First-principles data

AgAsSe₂ in R3̄m, No. 166 / PBE0 / unit cell volume (hexagonal axes) 257.9 Å³ / number of atoms in the cell 12
Rb₂LiInBr₂Cl₄ in P1̄, No. 2 / DFT-PBEsol / unit cell volume (10 atoms) 284.1 Å³
BaCu6Si2 in P4/mmm / r2SCAN+rVV10 / unit cell volume (9 atoms) 146.7 Å³ / volume per atom 16.30 Å³
TaW2Os in P42/mmc / DFT (r2SCAN) / unit cell volume (Z = 2) 127.9 Å³
ZrZnGe₂ in P4/nmm, No. 129 / DFT (r2SCAN) / unit cell volume (8 atoms) 137.7 Å³ / volume per atom 17.21 Å³
Y2MoO6 in I-42m / TM / unit cell volume (Z = 2) 255.4 Å³ / volume per atom 14.19 Å³
GaAlAs₂ in Cm, No. 8 / DFT-PBEsol / unit cell volume 547.5 Å³ / number of atoms in the cell 24
LuNiO₃ perovskite in P2₁/c, No. 14 / r2SCAN+U / unit cell volume (20 atoms) 205.6 Å³
chalcopyrite LiAlTe₂ / hybrid DFT (HSE06) / unit cell volume 480.0 Å³ / number of formula units Z 4
CrSb₂ in I4/mcm, No. 140 / MACE-MPA-0 (machine-learned potential) / unit cell volume 251.6 Å³ / number of formula units Z 4 / volume per atom 20.97 Å³
CuGa3Bi2Te2 in P-4m2 / PET-MAD-S 1.6 (machine-learned potential) / unit cell volume 238.2 Å³ / number of formula units Z 1 / volume per atom 29.77 Å³
MgRuIrSn in F4̄3m, No. 216 / hybrid DFT (HSE06) / unit cell volume (Z = 4) 246.0 Å³
Li₂AuSb in F4̄3m, No. 216 / DFT-PBEsol / unit cell volume 277.3 Å³ / number of atoms in the cell 16
MoCo3 in Pm-3m / DFT (r2SCAN) (remark: doubtful) / unit cell volume (Z = 1) 45.23 Å³
InRuIrSn in Imm2, No. 44 / SevenNet-l3i5 (machine-learned potential) / unit cell volume (8 atoms) 137.7 Å³ / volume per atom 17.21 Å³
orthorhombic PdS₂ / rev-vdW-DF2 / unit cell volume (Z = 4) 226.6 Å³
Hf₂Ni₂AlSb in I4̄2d, No. 122 / DFT (r2SCAN) / unit cell volume 428.6 Å³ / number of atoms in the cell 24
rock-salt PbTe in Fm3̄m, No. 225 / DFT-PBE / unit cell volume 283.2 Å³ / number of formula units Z 4
CaZn₂Si₂ in I4/mmm, No. 139 / DFT (r2SCAN) (remark: doubtful) / unit cell volume (Z = 2) 179.3 Å³
fcc Ca in Fm3̄m, No. 225 / DFT-PBE / unit cell volume 169.4 Å³ / number of atoms in the cell 4
Co3CuAg2Sn2 in Pmm2 / PET-OMat-S (machine-learned potential) / unit cell volume (8 atoms) 122.1 Å³
Ca2ZnCd3Ga2Al2 in C2 / DFT-PBEsol / unit cell volume (20 atoms) 418.8 Å³
Mn2RuAuSb2 in P-4m2 / DFT (r2SCAN) / unit cell volume (Z = 1) 121.5 Å³
SrAlSnH in P4/nmm, No. 129 / DFT (r2SCAN) / unit cell volume 177.0 Å³ / number of atoms in the cell 8
Sr₃InNbO₇ in I4mm, No. 107 / DFT-PBEsol / unit cell volume 344.1 Å³ / number of atoms in the cell 24
CaSc2O4 in Fd-3m / r2SCAN+U / unit cell volume (56 atoms) 745.4 Å³
CoAuSn2 in P-3m1 / DFT (r2SCAN) / unit cell volume 77.17 Å³ / number of atoms in the cell 4
MgAlGaO₄ in Imma, No. 74 / AM05 / unit cell volume (Z = 4) 280.1 Å³
SrB6 in Pm-3m / DFT-PBEsol / unit cell volume 72.67 Å³ / number of atoms in the cell 7
C₂H₆Zn in P2₁/c, No. 14 / HSE06+D3 / unit cell volume 358.9 Å³ / number of atoms in the cell 36
Na₃Al(PO₄)₂ in R3, No. 146 / DFT-PBEsol / unit cell volume (hexagonal axes, 126 atoms) 1405 Å³
HfZrN₂ in P4/mmm, No. 123 / PET-OMat-S (machine-learned potential) / unit cell volume 47.54 Å³ / number of formula units Z 1